{"compound": "CsCdBr2F", "space_group": "P4/mmm", "method": "r2SCAN+rVV10", "hole effective mass in the ab plane [m₀]": 0.46, "c-axis hole effective mass [m₀]": 30}
{"compound": "La4AsN2Te2", "space_group": "C2/m", "method": "r2SCAN+rVV10", "hole effective mass at 5° from the normal to the ab plane [m₀]": 2.4, "hole effective mass along b [m₀]": 6.5, "valence-band hole effective mass at an angle of 5° to a [m₀]": 6.9}
{"compound": "NaCuCrCl6", "space_group": "C2", "method": "r2SCAN+U", "hole effective mass along a direction 2° from [10−1] [m₀]": 1.5}
{"compound": "Cs2LiPS4", "space_group": "P-1", "method": "r2SCAN+rVV10", "valence-band hole effective mass at an angle of 26° to a [m₀]": 2.4, "hole effective mass along a direction 10° from [11−1] [m₀]": 3.5, "effective mass of holes at 23° to the b-axis [m₀]": 10}
{"compound": "Cs2PbV2O7", "space_group": "R-3m", "method": "r2SCAN meta-GGA", "hole effective mass in the ab plane [m₀]": 8.4}
{"compound": "Rb2Pu3O8(SeO3)2", "space_group": "P-1", "method": "r2SCAN meta-GGA", "hole effective mass along a direction 15° from [111] [m₀]": 3.7, "[1−1−1] hole mass [m₀]": 8.2}
{"compound": "AuIn5Se8", "space_group": "P-42m", "method": "r2SCAN+rVV10", "hole effective mass in the ab plane [m₀]": 1.0, "c-axis hole effective mass [m₀]": 20}
{"compound": "C15H12S4", "space_group": "P21212", "method": "r2SCAN+rVV10", "c-axis hole effective mass [m₀]": 3.8, "hole effective mass along b [m₀]": 44}
{"compound": "MgTiF5", "space_group": "C2/c", "method": "r2SCAN+U", "c-axis hole effective mass [m₀]": 30}
{"compound": "TlBi3O4Br2", "space_group": "Amm2", "method": "r2SCAN meta-GGA", "hole mass along the a-axis [m₀]": 1.1, "hole effective mass along b [m₀]": 1.7, "c-axis hole effective mass [m₀]": 33}
{"compound": "thallium gallium diselenide", "space_group": "I4/mcm", "method": "r2SCAN+rVV10", "hole effective mass in the ab plane [m₀]": 0.40, "c-axis hole effective mass [m₀]": 5.6}
{"compound": "PrTbH2Cl4", "space_group": "P-6m2", "method": "r2SCAN+rVV10", "hole effective mass in the ab plane [m₀]": 3.6, "c-axis hole effective mass [m₀]": 8.3}
{"compound": "Tl3PbCl5", "space_group": "P41", "method": "r2SCAN+rVV10", "hole effective mass in the ab plane [m₀]": 3.9, "c-axis hole effective mass [m₀]": 1.5}
{"compound": "RbAgNpBr6", "space_group": "P-31c", "method": "r2SCAN+rVV10", "hole effective mass in the ab plane [m₀]": 6.2, "c-axis hole effective mass [m₀]": 27}
{"compound": "YBiO4", "space_group": "P2/c", "method": "r2SCAN meta-GGA", "hole effective mass at 41 degrees from the crystallographic c direction [m₀]": 1.7, "mh* (41° from a*) [m₀]": 3.8, "hole effective mass along b [m₀]": 12}
{"compound": "C8H14N2O9", "space_group": "P21", "method": "r2SCAN+rVV10", "hole effective mass along a direction 18° from [101] [m₀]": 2.0, "hole effective mass along b [m₀]": 7.4, "hole effective mass along a direction 25° from [10−1] [m₀]": 9.9}
{"compound": "Ag3CuO2", "space_group": "R-3m", "method": "r2SCAN meta-GGA", "hole effective mass in the ab plane [m₀]": 1.2, "c-axis hole effective mass [m₀]": 0.36}
{"compound": "RbDy(SeO4)2", "space_group": "P-3", "method": "r2SCAN meta-GGA", "hole effective mass in the ab plane [m₀]": 9.0, "c-axis hole effective mass [m₀]": 12}
{"compound": "C16H28N2O5", "space_group": "P1", "method": "r2SCAN+rVV10", "hole effective mass along b [m₀]": 24}
{"compound": "MnIn5Br8", "space_group": "R3m", "method": "r2SCAN+U+rVV10", "hole effective mass in the ab plane [m₀]": 4.9, "c-axis hole effective mass [m₀]": 9.3}
{"compound": "BiB2O4F", "space_group": "P32", "method": "r2SCAN meta-GGA", "hole effective mass in the ab plane [m₀]": 4.9, "c-axis hole effective mass [m₀]": 12}
{"compound": "Sr3O(OH)4", "space_group": "P-3m1", "method": "r2SCAN+rVV10", "hole effective mass in the ab plane [m₀]": 3.8}
{"compound": "TaHSe2", "space_group": "R3m", "method": "r2SCAN+rVV10", "hole effective mass in the ab plane [m₀]": 0.81, "c-axis hole effective mass [m₀]": 1.3}
{"compound": "Rb2Li2P2S6", "space_group": "C2/m", "method": "r2SCAN+rVV10", "hole effective mass along b [m₀]": 0.64, "hole effective mass along a direction 23° from [10−1] [m₀]": 2.0, "hole effective mass along a direction 7° from [101] [m₀]": 4.9}
{"compound": "Ba4SbAsBr2", "space_group": "P2/m", "method": "r2SCAN+rVV10", "hole effective mass along b [m₀]": 0.54, "[101] hole mass [m₀]": 2.9}
{"compound": "silver(I) dichromate", "space_group": "P-1", "method": "r2SCAN meta-GGA", "effective mass of holes at 10° to the b-axis [m₀]": 3.6, "mh* (3° from a*) [m₀]": 4.9, "hole effective mass at 12° from the normal to the ab plane [m₀]": 14}
{"compound": "Ag2Sc2PaS6", "space_group": "C2/m", "method": "r2SCAN meta-GGA", "valence-band hole effective mass at an angle of 2° to a [m₀]": 6.6, "hole effective mass along b [m₀]": 6.9}
{"compound": "Li4CuTeO6", "space_group": "C2", "method": "r2SCAN meta-GGA", "hole mass along the a-axis [m₀]": 9.2, "hole effective mass along b [m₀]": 37}
{"compound": "CuZnF4", "space_group": "C2/c", "method": "r2SCAN meta-GGA", "hole effective mass along b [m₀]": 17, "hole effective mass at 3 degrees from the crystallographic c direction [m₀]": 30}
{"compound": "AcNiF6", "space_group": "C2/m", "method": "r2SCAN+U", "hole effective mass at 20° from the normal to the ab plane [m₀]": 1.1, "hole effective mass along b [m₀]": 1.6}
{"compound": "Sr3MoN4", "space_group": "C2/c", "method": "r2SCAN meta-GGA", "valence-band hole effective mass at an angle of 14° to a [m₀]": 8.9, "hole effective mass along b [m₀]": 18, "hole effective mass at 14° from the normal to the ab plane [m₀]": 22}
{"compound": "Na6InF12", "space_group": "R-3", "method": "r2SCAN meta-GGA", "hole effective mass in the ab plane [m₀]": 7.1, "c-axis hole effective mass [m₀]": 12}